First-principles data

Compound & Space group & Functional & Remark & Electronic contribution to the thermal conductivity at 300 K (Wiedemann–Franz law) [W/m-K] & B/G ratio & v$_l$ [km s⁻¹] & S-wave velocity V$_S$ [km s⁻¹] & Average sound speed v$_{avg}$ [km s⁻¹] & Debye temperature [K] & κ$_{min}$ [W/m-K] \\
\hline
tetragonal V$_3$Mo$_2$Ru & No. 123 & DFT (r2SCAN) & metallic, and in good metals electrons carry most of the heat & 69 & 2.94 & 6.42 & 3.11 & 3.49 & 431 & 1.2 \\
Y4AuZn2Al & R-3m & DFT (r2SCAN) & metallic, and in good metals electrons carry most of the heat & 16 & 1.94 & 4.36 & 2.41 & 2.69 & 281 & 0.63 \\
monoclinic Hf$_6$N$_5$ & No. 12 & DFT (r2SCAN) & metallic, and in good metals electrons carry most of the heat & 18 & 1.84 & 5.62 & 3.15 & 3.51 & 449 & 1.2 \\
Ni4BP & P4/mmm & DFT (r2SCAN) & metallic, and in good metals electrons carry most of the heat & 74 & 2.91 & 6.66 & 3.23 & 3.63 & 494 & 1.5 \\